DFT results

FeCo10B3 (Fm-3m) by r2SCAN, quasi-harmonic to first order, at constant pressure, with the electrons' part, if any → r2SCAN isobaric heat capacity at 300 K 311 J/(mol K)
AlFe4Y (F-43m) by r2SCAN, quasi-harmonic to first order, at constant pressure, with the electrons' part, if any → r2SCAN isobaric heat capacity at 300 K 145.8 J/(mol K)
Al2Nb3N (P4132) by r2SCAN, quasi-harmonic to first order, at constant pressure, with the electrons' part, if any → r2SCAN isobaric heat capacity at 300 K 129.6 J/(mol K)
Ti5B6 (Cmmm) by r2SCAN, quasi-harmonic to first order, at constant pressure, with the electrons' part, if any → r2SCAN isobaric heat capacity at 300 K 190 J/(mol K)
Co4Mn4SbAs3 (P-43m) by r2SCAN, quasi-harmonic to first order, at constant pressure, with the electrons' part, if any → r2SCAN isobaric heat capacity at 300 K 288 J/(mol K)
PON (I-43m) by r2SCAN, quasi-harmonic to first order, at constant pressure, with the electrons' part, if any → r2SCAN isobaric heat capacity at 300 K 41.7 J/(mol K)
Y2BaO4 (Pnma) by r2SCAN, quasi-harmonic to first order, at constant pressure, with the electrons' part, if any → r2SCAN isobaric heat capacity at 300 K 150.5 J/(mol K)
Be2GeO4 (I-4) by r2SCAN, quasi-harmonic to first order, at constant pressure, with the electrons' part, if any → r2SCAN isobaric heat capacity at 300 K 103.6 J/(mol K)
BiPO4 (P213) by r2SCAN, quasi-harmonic to first order, at constant pressure, with the electrons' part, if any → r2SCAN isobaric heat capacity at 300 K 105.6 J/(mol K)
WC-type HfS (P-6m2) by r2SCAN, quasi-harmonic to first order, at constant pressure, with the electrons' part, if any → r2SCAN isobaric heat capacity at 300 K 45.0 J/(mol K)
Ti3GeN2 (P63/mmc) by r2SCAN, quasi-harmonic to first order, at constant pressure, with the electrons' part, if any → r2SCAN isobaric heat capacity at 300 K 123.0 J/(mol K)
Sc2PS (R-3m) by r2SCAN, quasi-harmonic to first order, at constant pressure, with the electrons' part, if any → r2SCAN isobaric heat capacity at 300 K 91.2 J/(mol K)
CuAu-ordered InCuS2 by r2SCAN, quasi-harmonic to first order, at constant pressure, with the electrons' part, if any → r2SCAN isobaric heat capacity at 300 K 92.4 J/(mol K)
Eu2Cu3Ag6In8 (R-3m) by r2SCAN, quasi-harmonic to first order, at constant pressure, with the electrons' part, if any → r2SCAN isobaric heat capacity at 300 K 492 J/(mol K)
Fe3MnTa2 (P63/mmc) by r2SCAN, quasi-harmonic to first order, at constant pressure, with the electrons' part, if any → r2SCAN isobaric heat capacity at 300 K 142.8 J/(mol K)
BeLi6O4 (P63mc) by r2SCAN, quasi-harmonic to first order, at constant pressure, with the electrons' part, if any → r2SCAN isobaric heat capacity at 300 K 194 J/(mol K)